Cr2GeC MAX phase (space group P63/mmc); BEEF-vdW; unit cell volume: 91.20 Å³; number of formula units Z: 2; volume per atom: 11.40 Å³
Ba3Dy2P4S16 (space group Pbcn); HSEsol; unit cell volume: 2434 Å³; number of atoms in the cell: 100
Mg3N2 (space group P63/mmc); r2SCAN meta-GGA; unit cell volume (Z = 2): 125.1 Å³
In3As2Sb (space group P31m); DFT (PBEsol); unit cell volume (Z = 2): 363.4 Å³
Nb3Au2 (space group I4/mmm); r2SCAN meta-GGA; unit cell volume (10 atoms): 176.9 Å³
MnB4 (space group P21/c); revPBE; unit cell volume (Z = 4): 146.2 Å³
rutile ZnF2; optB88-vdW; unit cell volume: 71.34 Å³; number of atoms in the cell: 6; volume per atom: 11.89 Å³
ZrNb2Si3Ge3 (space group C2); HSE06 hybrid DFT; unit cell volume: 284.2 Å³; number of formula units Z: 2
Pd3Cu3Sn2 (space group R3m); DFT (PBE); unit cell volume (hexagonal axes): 374.7 Å³; number of atoms in the cell: 24
double perovskite Sr2AlTaO6; SevenNet-0+D3(BJ) (machine-learned potential); unit cell volume (40 atoms): 476.6 Å³
HfZr3V2N6 (space group P-3m1); MACE-MPA-0 (machine-learned potential); unit cell volume (12 atoms): 135.3 Å³
Bi3O4Cl (space group C2/c); optB86b-vdW; unit cell volume: 596.8 Å³; number of atoms in the cell: 32; volume per atom: 18.65 Å³
Cu3Au-type ZrIr3; DFT (PBE); unit cell volume (4 atoms): 62.85 Å³
BiFeO3 (space group R-3c); BEEF-vdW; unit cell volume (hexagonal axes): 363.6 Å³; number of atoms in the cell: 30
Sr2Al3Si (space group R-3m); r2SCAN meta-GGA; unit cell volume (hexagonal axes): 403.4 Å³; number of atoms in the cell: 18
2H-YCuO2 (space group P63/mmc); HSE06 hybrid DFT; unit cell volume (8 atoms): 122.6 Å³
SnGe3O8 (space group Cmmm); DFT (PBE); unit cell volume: 250.8 Å³; number of formula units Z: 2; volume per atom: 10.45 Å³
NbMo2CN2 (space group Amm2); SevenNet-0 (machine-learned potential); unit cell volume (12 atoms): 128.0 Å³
body-centered cubic Pt; DFT (PBE); unit cell volume (2 atoms): 31.59 Å³
PbGeTeO6 (space group P-6c2); mBEEF; unit cell volume (18 atoms): 248.8 Å³; volume per atom: 13.82 Å³
D023 Pd3Tl; r2SCAN meta-GGA; unit cell volume (16 atoms): 264.5 Å³
ZrVSi2 (space group Cmmm); PET-OMat-S (machine-learned potential); unit cell volume: 124.9 Å³; number of atoms in the cell: 8
Cs3Rb2CuSb2 (space group R-3m); DFT (PBEsol); unit cell volume (hexagonal axes): 967.9 Å³; number of formula units Z: 3
Eu2H3Cl (space group P-3m1); r2SCAN meta-GGA; unit cell volume: 94.50 Å³; number of atoms in the cell: 6; volume per atom: 15.75 Å³
Hg2ZnO3 (space group Cmc21); MACE-MPA-0+D3(BJ) (machine-learned potential); unit cell volume: 382.3 Å³; number of formula units Z: 4
Ni2AsTe2 (space group P63/mmc); r2SCAN+rVV10; unit cell volume: 199.0 Å³; number of atoms in the cell: 10
Cs2ScCl5 (space group P4/mmm); BLYP; unit cell volume (Z = 1): 324.2 Å³
TiSe2Br2 (space group C2/m); PET-OMAD-S+D3(BJ) (machine-learned potential); unit cell volume: 450.0 Å³; number of formula units Z: 4
Mg2Sn3O8 (space group P63mc); HSE06 hybrid DFT; unit cell volume: 314.6 Å³; number of atoms in the cell: 26
Ag7Al (space group Fm-3m); r2SCAN+SOC; unit cell volume: 543.6 Å³; number of formula units Z: 4
Ba2CuSi (space group R3m); DFT-LDA; unit cell volume (hexagonal axes, Z = 3): 383.4 Å³
ZnTe (space group P6422); revPBE; unit cell volume: 168.3 Å³; number of atoms in the cell: 6; volume per atom: 28.05 Å³